First-principles data

| compound | symmetry | theory | result |
|---|---|---|---|
| Ge2BiGaSe5 | Cm | r2SCAN | unit cell volume (Z = 2) 504.6 Å³; volume per atom 28.03 Å³ |
| WVO4 | P21/c | MACE-MPA-0 (machine-learned potential) | unit-cell volume 139.9 Å³; number of formula units Z 2 |
| HfC | Immm | PBEsol | unit cell volume 49.20 Å³; number of atoms in the cell 4 |
| K₂CuMn₂S₄H | Aem2, #39 | r2SCAN | cell volume (40 atoms) 826.8 Å³ |
| YVNO | P4/mmm | PET-OMat-S (machine-learned potential) | unit-cell volume (4 atoms) 51.57 Å³ |
| HgGa₃Ni₂Co₂ | Fmmm, #69 | r2SCAN | unit cell volume 412.7 Å³; number of formula units Z 4 |
| Bi₂Sb₄SeTe₈ | Cm, #8 | HSE06+D3 | conventional cell volume 974.7 Å³; number of formula units Z 2; volume per atom 32.49 Å³ |
| CsNbF₆ (cesium hexafluoroniobate) | R3m, #160 | PBE | volume of the unit cell (hexagonal axes, Z = 3) 909.6 Å³ |